Computed values

| Compound | Space group | System | Method | Result |
|---|---|---|---|---|
| GdInO3 | P63cm | O 1s core level, reference: IrO2, in space group 136 | r2SCAN | core-level binding energy referenced to the VBM 527.78 eV; core-level binding energy shift -2.22 eV; ΔBE (initial-state contribution) -3.56 eV; final-state contribution to the CLS 1.34 eV |
| gamma-selenious anhydride | Pmc21 | O 1s core-level photoemission, reference: IrO2, in space group 136 | r2SCAN | core-level binding energy referenced to the VBM 528.91 eV; core-level binding energy shift -1.09 eV; ΔBE (initial-state contribution) -2.58 eV; final-state contribution to the CLS 1.49 eV |
| 1T-hafnium(IV) sulfide | P-3m1 | S 2p3/2 core-level photoemission | HSE06 | core-level binding energy referenced to the VBM 160.09 eV |
| pseudowollastonite-type strontium metagermanate | - | Sr 3d5/2 core-level photoemission | HSE06 | core-level binding energy referenced to the VBM 129.14 eV |
| orthorhombic CaMoO3 | - | O 1s core-level photoemission | r²SCAN+U | core-level binding energy referenced to the VBM 529.44 eV |
| tetragonal tungstic oxide | P4/nmm | W 4f7/2 core-level photoemission | HSE06 | core-level binding energy referenced to the VBM 32.95 eV |
| calcite (calcium carbonate) | - | Ca 2p core-level photoemission, reference: calcium, in space group 225 | r2SCAN | core-level binding energy referenced to the VBM 344.84 eV; core-level binding energy shift -1.36 eV; ΔBE (initial-state contribution) -4.61 eV; final-state contribution to the CLS 3.25 eV |
| stannite Cu2ZnSiTe4 | - | Te 3d5/2 core-level photoemission | HSE06 | core-level binding energy referenced to the VBM 569.80 eV |